At the DD-RSH-CAM level, Li on Sr's site in Sr2InTaO6 in P21/c (remark: further charges may be stable) shows a (-1/+1) defect level above the top of the valence band of 1.87 eV and a (-1/+1) defect level below the bottom of the conduction band of 5.38 eV.